DFT results

the Y-Mo compound YMo₅ (P4/mmm, no. 123) was studied in HSE06, where its volume per atom equals 17 Å³/atom.

the Zr-Ag-Al compound ZrAgAl (P-6m2, no. 187) was studied in AM05, where its volume per atom equals 18 Å³/atom.

ScGe₃Te₆ (P-1, no. 2) was studied in r²SCAN+rVV10, where its volume per atom equals 32 Å³/atom.

Within r²SCAN+rVV10, La₃BiSe₂ (lanthanum bismuth selenide) (P-3m1, no. 164) is found to have a volume per atom of 31 Å³/atom.